First-principles data

r²SCAN+U gives Fe2ScO2(BO3) in Pbam, No. 55 a field gradient Vzz (Sc) of 2.83 ×10²¹ V/m², a field gradient's asymmetry (Sc) of 0.63, a quadrupole coupling size (Sc) of 15.1 MHz, a highest NQR line (Sc) of 3.10 MHz, a field gradient Vzz (B) of 2.67 ×10²¹ V/m² and a field gradient's asymmetry (B) of 0.04. HISS gives the (010) surface of Ba6O5F in C2/m (5.8 Å film) (remark: doubtful: it includes the strain energy of another functional's geometry) a surface energy of 1.1 J/m². DFT (PBEsol) predicts that a thin (100)-oriented layer of FeRh2Ge (~8 Å thick, indexed on the ordered crystal's axes) has a density of states within about 0.2 eV of the Fermi level of 0.896 states/eV per atom, a spin polarisation near the Fermi level of -32.96 % and a largest spin moment on one atom of 3.229 μB. hybrid DFT (HSE06) gives Ca substituting for Gd in GdCu4In in F-43m (1 in 4) a theoretical gap between filled and empty levels of 0.000 eV. DFT (r2SCAN) predicts that BaSrPb in Pnma, No. 62 has an energy above hull of 0.0 meV/atom, a cohesive energy of 2.97 eV/atom, a density of 5.64 g/cm³ and a formation energy with spin-orbit coupling of -0.775 eV/atom. DFT (r2SCAN) gives Ti2Co2In in Immm, No. 71 a volume of 15 Å³ per atom. PBEsol+DMFT predicts that Ti2SiSb3 in P-4m2, No. 115 has a largest lasting moment of a d shell in the paramagnet of 0.082 μB, a largest instantaneous moment of a d shell of 1.651 μB and a mass enhancement of the quasiparticles of 1.122. r²SCAN+rVV10 gives C20H28N2O4 in P-1, No. 2 an elastic constant (C24) of -7.6 GPa, an elastic constant (C25) of 0.6 GPa, an elastic constant (C26) of -1.5 GPa, an elastic constant (C34) of -4.6 GPa, an elastic constant (C35) of 5.4 GPa and an elastic constant (C36) of -3.7 GPa. PBEsol+DMFT gives rhombohedral bismuth iron oxide (under uniaxial strain of -0.5% in the [0001] direction) a largest lasting moment of a d shell in the paramagnet of 4.685 μB and a largest instantaneous moment of a d shell of 4.714 μB. In experiments on Ta4AlC3 (P63/mmc), the shear modulus is 132 GPa (β, 413 MAX phase) and the Young's modulus is 324 GPa (β, 413 MAX phase). DFT (r2SCAN) gives Ta4AlC3 in P63/mmc, No. 194 a shear modulus of 159 GPa and a Young's modulus of 393 GPa. hybrid DFT (HSE06) predicts that the CuMn(PO4)2(011) surface in P21/m, No. 11 (terminated by O over Cu and O, from the bulk band edges) has a surface electron affinity of 7.7 eV. DFT (r2SCAN) gives HfTa2NbC4 in P2/m a formation energy of -0.8 eV per atom. r²SCAN+rVV10 predicts that the ordered CdTe0.2S0.8(001) surface in I-4m2, No. 119 (terminated by a half layer of Cd over Te, from the bulk band edges) has a surface ionization energy of 5.2 eV. DFT (r2SCAN) gives PdAg3Au8 in P-1 a states at the Fermi level of 0.26 per eV per atom. r²SCAN+rVV10 predicts that cubic SrZrO3 (110) covered by orthorhombic ScGe (010) (remark: this method failed a lab check: work of separation) has a work of separation of 1.48 J/m². DFT (r2SCAN) predicts that AgPtPuO6 in P-31c, No. 163 has a formation energy of -1.3 eV per atom.